Computed values

DFT (r2SCAN) gives Y2GaSi2 (Immm, #71) an yttrium 4d density of states at the Fermi energy per eV per yttrium atom of 0.71, a gallium 4s density of states at the Fermi energy per eV per gallium atom of 0.047, a gallium 4p density of states at the Fermi energy per eV per gallium atom of 0.20 and a silicon 3p density of states at the Fermi energy per eV per silicon atom of 0.21.
r²SCAN+D3(BJ) gives WMo2S2Se4 (Cm, #8) (+1.2% uniaxial strain along [010]) a longest center-to-vertex distance in the Se coordination polyhedron of 2.534 Å and an average Poisson strain of -0.277 %.
r²SCAN+rVV10 gives P4/nmm BaHfN2(001) on Pnnm RuP2(101) a work of separation (WoS) of 0.84 J/m², a closest atomic contact across the interface of 3.29 Å and an interface dipole potential of -2.72 eV.
r²SCAN+rVV10 gives C13H15F5OZn (P-1) an electron effective mass of 8.90 m_e.
DFT (r2SCAN) gives Ti6MoZn5 (Cmmm, #65) a mean Ti Bader volume of 11.6 Å³, a mean Mo Bader volume of 22.6 Å³ and a mean Zn Bader volume of 18.5 Å³.
DFT (PBEsol) gives LaBiCu2O4 (P-3m1) (on the lattice of LaYCu2O4) an electron effective mass of 0.76 m_e.
hybrid DFT (HSE06) gives TlVAsO6 (C2) a max abs(m) in V atomic spheres of 0.78 Bohr magnetons.
diffusion Monte Carlo on cohesion (with LDA's fixed nodes, against r²SCAN+rVV10) gives Ba2Ca2P2O (I4/mmm, #139) a cohesive energy correction ΔE_coh from diffusion quantum Monte Carlo of -0.43 eV atom⁻¹.